Computed values

We ran r2SCAN+rVV10 on GdScSb [P4/nmm] and found that its shear modulus is 38.6 GPa, its Young's modulus of elasticity is 98.3 GPa, its ν is 0.27, its crystallographic density D$_x$ is 6.92 g/cm3, its bulk modulus (K) is 72.6 GPa and its Ranganathan–Ostoja-Starzewski anisotropy index is 0.45. We ran DFT (r2SCAN) on CaAgTl [P-6m2] and found that its shear modulus is 23 GPa and its Young's modulus of elasticity is 59 GPa. We ran DFT (r2SCAN) on Sc5Si2S2 [Cmce] and found that its shear modulus is 54.2 GPa, its Young's modulus of elasticity is 136 GPa, its ν is 0.26, its crystallographic density D$_x$ is 3.51 g/cm3, its bulk modulus (K) is 93.6 GPa and its Ranganathan–Ostoja-Starzewski anisotropy index is 0.66. When Cs$_2$VF$_6$ [Cmcm] is calculated with r2SCAN+U, the shear modulus is 12.5 GPa, the Young's modulus of elasticity is 32.5 GPa, the ν is 0.30, the crystallographic density D$_x$ is 4.35 g/cm3, the bulk modulus (K) is 26.7 GPa and the Ranganathan–Ostoja-Starzewski anisotropy index is 0.27. When Ti$_5$Ge$_3$O [P6$_3$/mcm] is calculated with DFT (r2SCAN), the shear modulus is 106 GPa, the Young's modulus of elasticity is 262 GPa, the ν is 0.23, the crystallographic density D$_x$ is 6.19 g/cm3, the bulk modulus (K) is 162 GPa and the Ranganathan–Ostoja-Starzewski anisotropy index is 0.03. We ran r2SCAN+U on K$_2$VO(P$_2$O$_7$) [P4bm] and found that its shear modulus is 33 GPa and its Young's modulus of elasticity is 83 GPa. We ran DFT (r2SCAN) on CaYIn$_6$ [P4/mmm] and found that its shear modulus is 26.5 GPa, its Young's modulus of elasticity is 67.7 GPa, its ν is 0.28, its crystallographic density D$_x$ is 6.79 g/cm3, its bulk modulus (K) is 50.7 GPa and its Ranganathan–Ostoja-Starzewski anisotropy index is 0.09. When Y$_3$GaN$_2$ [P6$_3$/mmc] is calculated with DFT (r2SCAN), the shear modulus is 74.5 GPa, the Young's modulus of elasticity is 183 GPa, the ν is 0.23, the crystallographic density D$_x$ is 5.59 g/cm3, the bulk modulus (K) is 113 GPa and the Ranganathan–Ostoja-Starzewski anisotropy index is 0.01. We ran DFT (r2SCAN) on Cu2FeInS4 [I-42m] and found that its shear modulus is 26.8 GPa, its Young's modulus of elasticity is 72.2 GPa, its ν is 0.35, its crystallographic density D$_x$ is 4.50 g/cm3, its bulk modulus (K) is 79.5 GPa and its Ranganathan–Ostoja-Starzewski anisotropy index is 0.83. We ran DFT (r2SCAN) on Ti4C2S [Cmcm] and found that its shear modulus is 105 GPa, its Young's modulus of elasticity is 264 GPa, its ν is 0.27, its crystallographic density D$_x$ is 4.77 g/cm3, its bulk modulus (K) is 187 GPa and its Ranganathan–Ostoja-Starzewski anisotropy index is 0.46. We ran DFT (r2SCAN) on westerveldite (FeAs) and found that its shear modulus is 87 GPa and its Young's modulus of elasticity is 200 GPa. When SrMg3Cu2 [P6/mmm] is calculated with DFT (r2SCAN), the shear modulus is 20.9 GPa, the Young's modulus of elasticity is 54.5 GPa, the ν is 0.30, the crystallographic density D$_x$ is 3.64 g/cm3, the bulk modulus (K) is 45.6 GPa and the Ranganathan–Ostoja-Starzewski anisotropy index is 0.37. When Ca$_2$FeAlPO$_3$ [P4/nmm] is calculated with DFT (r2SCAN), the shear modulus is 75.5 GPa, the Young's modulus of elasticity is 184 GPa, the ν is 0.22, the crystallographic density D$_x$ is 3.92 g/cm3, the bulk modulus (K) is 107 GPa and the Ranganathan–Ostoja-Starzewski anisotropy index is 0.62. When Al4B6O15 [R3] is calculated with DFT (r2SCAN), the shear modulus is 80 GPa and the Young's modulus of elasticity is 195 GPa. When LiAlCl$_4$ [P2$_1$/c] is calculated with DFT (r2SCAN), the shear modulus is 6.5 GPa, the Young's modulus of elasticity is 15.9 GPa, the ν is 0.23, the crystallographic density D$_x$ is 1.97 g/cm3, the bulk modulus (K) is 8.9 GPa and the Ranganathan–Ostoja-Starzewski anisotropy index is 0.73. We ran r2SCAN+rVV10 on Sr$_2$RhGa [R3m] and found that its shear modulus is 9.4 GPa, its Young's modulus of elasticity is 25.6 GPa, its ν is 0.36, its crystallographic density D$_x$ is 4.46 g/cm3, its bulk modulus (K) is 26.5 GPa and its Ranganathan–Ostoja-Starzewski anisotropy index is 2.7. When Lu$_3$CuO$_6$ [P$\bar{1}$] is calculated with r2SCAN+U+rVV10, the shear modulus is 76 GPa and the Young's modulus of elasticity is 199 GPa. We ran DFT (r2SCAN) on LaNiRuAs$_2$ [P4/nmm] and found that its shear modulus is 67.4 GPa, its Young's modulus of elasticity is 174 GPa, its ν is 0.29, its crystallographic density D$_x$ is 8.46 g/cm3, its bulk modulus (K) is 138 GPa and its Ranganathan–Ostoja-Starzewski anisotropy index is 0.22. When C7H3AgN2O6 [P2_1/c, no. 14] is calculated with r2SCAN+rVV10, the shear modulus is 9.5 GPa, the Young's modulus of elasticity is 25.3 GPa, the ν is 0.33, the crystallographic density D$_x$ is 2.70 g/cm3, the bulk modulus (K) is 20.0 GPa and the Ranganathan–Ostoja-Starzewski anisotropy index is 10. We ran DFT (r2SCAN) on ZnIn$_2$TiO$_6$ [R3] and found that its shear modulus is 56.6 GPa, its Young's modulus of elasticity is 148 GPa, its ν is 0.31, its crystallographic density D$_x$ is 6.30 g/cm3, its bulk modulus (K) is 122 GPa and its Ranganathan–Ostoja-Starzewski anisotropy index is 1.3. When BaNd2Mo4O16 [C2/c] is calculated with DFT (r2SCAN), the shear modulus is 28.5 GPa, the Young's modulus of elasticity is 72.1 GPa, the ν is 0.27, the crystallographic density D$_x$ is 5.29 g/cm3, the bulk modulus (K) is 49.3 GPa and the Ranganathan–Ostoja-Starzewski anisotropy index is 0.48. We ran DFT (r2SCAN) on Ca2NbMoO6 [P21/c] and found that its shear modulus is 87 GPa and its Young's modulus of elasticity is 225 GPa. We ran DFT (r2SCAN) on Sr$_2$PdZrO$_6$ [P2$_1$/c] and found that its shear modulus is 82.7 GPa, its Young's modulus of elasticity is 213 GPa, its ν is 0.29, its crystallographic density D$_x$ is 6.02 g/cm3, its bulk modulus (K) is 170 GPa and its Ranganathan–Ostoja-Starzewski anisotropy index is 0.22. When Pd$_6$Zn$_2$B [Fm$\bar{3}$m] is calculated with DFT (r2SCAN), the shear modulus is 50.6 GPa, the Young's modulus of elasticity is 138 GPa, the ν is 0.36, the crystallographic density D$_x$ is 10.3 g/cm3, the bulk modulus (K) is 169 GPa and the Ranganathan–Ostoja-Starzewski anisotropy index is 0.38.